crystal, symmetry, method, result
AgCo₂Ni, I4/mmm, SevenNet-l3i5 (machine-learned potential), unit cell volume 101.4 Å³; number of atoms in the cell 8
K2NaAlH6, Fm-3m, DFT-r2SCAN, volume of the conventional unit cell 518.4 Å³; number of atoms in the cell 40
HfZrTiTe₅S, P1, HSE06+D3(BJ), unit cell volume (Z = 1) 235.0 Å³
Cs2ZnGeTe4, I-42m, PET-OMat-S (machine-learned potential), unit cell volume (Z = 2) 627.8 Å³; volume per atom 39.24 Å³
K2TcN3, Cmcm, DFT-r2SCAN, volume of the conventional unit cell (24 atoms) 480.5 Å³; volume per atom 20.02 Å³
BaAl₄Se₇, Pc, PBE0, cell volume V 646.1 Å³; number of atoms in the cell 24
Pd₃Au₂Sn, P2/m, r2SCAN+SOC, conventional cell volume (Z = 1) 99.19 Å³
germanium ditelluride (GeTe₂), Pa3̄, PET-OMat-S (machine-learned potential), unit cell volume (Z = 4) 377.6 Å³; volume per atom 31.47 Å³